{"compound": "Au2InGa2", "space_group": "P6_3/mmc", "method": "DFT-r2SCAN", "molar heat capacity at constant volume at 50 K [J/(mol K)]": 61.0, "molar heat capacity at constant volume at 100 K [J/(mol K)]": 99.5, "molar heat capacity at constant volume at 200 K [J/(mol K)]": 117.5, "molar heat capacity at constant volume at 298 K [J/(mol K)]": 121.5, "molar heat capacity at constant volume at 600 K [J/(mol K)]": 124.0, "molar heat capacity at constant volume at 1000 K [J/(mol K)]": 124.5}
{"compound": "ZrTe4", "space_group": "P4/mcc", "method": "r2SCAN+rVV10", "molar heat capacity at constant volume at 50 K [J/(mol K)]": 58.5, "molar heat capacity at constant volume at 100 K [J/(mol K)]": 98.0, "molar heat capacity at constant volume at 200 K [J/(mol K)]": 117.0, "molar heat capacity at constant volume at 298 K [J/(mol K)]": 121.0, "molar heat capacity at constant volume at 600 K [J/(mol K)]": 124.0, "molar heat capacity at constant volume at 1000 K [J/(mol K)]": 124.5}
{"compound": "Sr2MnN3", "space_group": "P-1", "method": "DFT-r2SCAN", "molar heat capacity at constant volume at 50 K [J/(mol K)]": 25.2, "molar heat capacity at constant volume at 100 K [J/(mol K)]": 60.6, "molar heat capacity at constant volume at 200 K [J/(mol K)]": 99.0, "molar heat capacity at constant volume at 298 K [J/(mol K)]": 118.2, "molar heat capacity at constant volume at 600 K [J/(mol K)]": 139.2, "molar heat capacity at constant volume at 1000 K [J/(mol K)]": 145.8}
{"compound": "AuV2S4", "space_group": "Imm2", "method": "DFT-r2SCAN", "molar heat capacity at constant volume at 50 K [J/(mol K)]": 29.4, "molar heat capacity at constant volume at 100 K [J/(mol K)]": 70.7, "molar heat capacity at constant volume at 200 K [J/(mol K)]": 127.4, "molar heat capacity at constant volume at 298 K [J/(mol K)]": 149.8, "molar heat capacity at constant volume at 600 K [J/(mol K)]": 168.0, "molar heat capacity at constant volume at 1000 K [J/(mol K)]": 172.2}
{"compound": "Al10Ge2O19", "space_group": "Cmc2_1", "method": "DFT-r2SCAN", "molar heat capacity at constant volume at 50 K [J/(mol K)]": 34, "molar heat capacity at constant volume at 100 K [J/(mol K)]": 143, "molar heat capacity at constant volume at 200 K [J/(mol K)]": 356, "molar heat capacity at constant volume at 298 K [J/(mol K)]": 499, "molar heat capacity at constant volume at 600 K [J/(mol K)]": 679, "molar heat capacity at constant volume at 1000 K [J/(mol K)]": 735}
{"compound": "Sr2MnPdO6", "space_group": "R-3", "method": "r2SCAN+U", "molar heat capacity at constant volume at 50 K [J/(mol K)]": 33, "molar heat capacity at constant volume at 100 K [J/(mol K)]": 93, "molar heat capacity at constant volume at 200 K [J/(mol K)]": 169, "molar heat capacity at constant volume at 298 K [J/(mol K)]": 204, "molar heat capacity at constant volume at 600 K [J/(mol K)]": 236, "molar heat capacity at constant volume at 1000 K [J/(mol K)]": 244}
{"compound": "Rb3Sc3ThTe8", "space_group": "R-3m", "method": "r2SCAN+rVV10", "molar heat capacity at constant volume at 50 K [J/(mol K)]": 195, "molar heat capacity at constant volume at 100 K [J/(mol K)]": 303, "molar heat capacity at constant volume at 200 K [J/(mol K)]": 352, "molar heat capacity at constant volume at 298 K [J/(mol K)]": 364, "molar heat capacity at constant volume at 600 K [J/(mol K)]": 372, "molar heat capacity at constant volume at 1000 K [J/(mol K)]": 374}
{"compound": "Ca3NiMnO6", "space_group": "R-3c", "method": "r2SCAN+U", "molar heat capacity at constant volume at 50 K [J/(mol K)]": 21, "molar heat capacity at constant volume at 100 K [J/(mol K)]": 84, "molar heat capacity at constant volume at 200 K [J/(mol K)]": 175, "molar heat capacity at constant volume at 298 K [J/(mol K)]": 218, "molar heat capacity at constant volume at 600 K [J/(mol K)]": 257, "molar heat capacity at constant volume at 1000 K [J/(mol K)]": 268}
{"compound": "high-temperature monoclinic CrI3", "method": "r2SCAN+U+rVV10", "molar heat capacity at constant volume at 50 K [J/(mol K)]": 49.2, "molar heat capacity at constant volume at 100 K [J/(mol K)]": 76.8, "molar heat capacity at constant volume at 200 K [J/(mol K)]": 92.4, "molar heat capacity at constant volume at 298 K [J/(mol K)]": 96.4, "molar heat capacity at constant volume at 600 K [J/(mol K)]": 98.8, "molar heat capacity at constant volume at 1000 K [J/(mol K)]": 99.6}
{"compound": "SiOF2", "space_group": "P2_1", "method": "r2SCAN+rVV10", "molar heat capacity at constant volume at 50 K [J/(mol K)]": 18.4, "molar heat capacity at constant volume at 100 K [J/(mol K)]": 34.0, "molar heat capacity at constant volume at 200 K [J/(mol K)]": 54.4, "molar heat capacity at constant volume at 298 K [J/(mol K)]": 67.2, "molar heat capacity at constant volume at 600 K [J/(mol K)]": 86.4, "molar heat capacity at constant volume at 1000 K [J/(mol K)]": 94.4}
{"compound": "Ca2HfSnO6", "space_group": "P2_1/c", "method": "DFT-r2SCAN", "molar heat capacity at constant volume at 50 K [J/(mol K)]": 27, "molar heat capacity at constant volume at 100 K [J/(mol K)]": 84, "molar heat capacity at constant volume at 200 K [J/(mol K)]": 160, "molar heat capacity at constant volume at 298 K [J/(mol K)]": 198, "molar heat capacity at constant volume at 600 K [J/(mol K)]": 234, "molar heat capacity at constant volume at 1000 K [J/(mol K)]": 243}
{"compound": "Ca2YSbO6", "space_group": "Pc", "method": "DFT-r2SCAN", "molar heat capacity at constant volume at 50 K [J/(mol K)]": 28, "molar heat capacity at constant volume at 100 K [J/(mol K)]": 80, "molar heat capacity at constant volume at 200 K [J/(mol K)]": 157, "molar heat capacity at constant volume at 298 K [J/(mol K)]": 195, "molar heat capacity at constant volume at 600 K [J/(mol K)]": 233, "molar heat capacity at constant volume at 1000 K [J/(mol K)]": 243}
{"compound": "CaAg2GaF8", "space_group": "P2/m", "method": "DFT-r2SCAN", "molar heat capacity at constant volume at 50 K [J/(mol K)]": 72, "molar heat capacity at constant volume at 100 K [J/(mol K)]": 145, "molar heat capacity at constant volume at 200 K [J/(mol K)]": 229, "molar heat capacity at constant volume at 298 K [J/(mol K)]": 263, "molar heat capacity at constant volume at 600 K [J/(mol K)]": 289, "molar heat capacity at constant volume at 1000 K [J/(mol K)]": 295}
{"compound": "La2TeS2", "space_group": "Immm", "method": "r2SCAN+rVV10", "molar heat capacity at constant volume at 50 K [J/(mol K)]": 47.5, "molar heat capacity at constant volume at 100 K [J/(mol K)]": 86.0, "molar heat capacity at constant volume at 200 K [J/(mol K)]": 111.5, "molar heat capacity at constant volume at 298 K [J/(mol K)]": 118.5, "molar heat capacity at constant volume at 600 K [J/(mol K)]": 123.0, "molar heat capacity at constant volume at 1000 K [J/(mol K)]": 124.0}
{"compound": "Ni2ZrSb", "space_group": "P63/mmc", "method": "DFT-r2SCAN", "molar heat capacity at constant volume at 50 K [J/(mol K)]": 28.8, "molar heat capacity at constant volume at 100 K [J/(mol K)]": 66.4, "molar heat capacity at constant volume at 200 K [J/(mol K)]": 89.2, "molar heat capacity at constant volume at 298 K [J/(mol K)]": 94.8, "molar heat capacity at constant volume at 600 K [J/(mol K)]": 98.4, "molar heat capacity at constant volume at 1000 K [J/(mol K)]": 99.2}
{"compound": "Bi2MgPdO6", "space_group": "P2_1/c", "method": "DFT-r2SCAN", "molar heat capacity at constant volume at 50 K [J/(mol K)]": 38, "molar heat capacity at constant volume at 100 K [J/(mol K)]": 88, "molar heat capacity at constant volume at 200 K [J/(mol K)]": 164, "molar heat capacity at constant volume at 298 K [J/(mol K)]": 201, "molar heat capacity at constant volume at 600 K [J/(mol K)]": 235, "molar heat capacity at constant volume at 1000 K [J/(mol K)]": 244}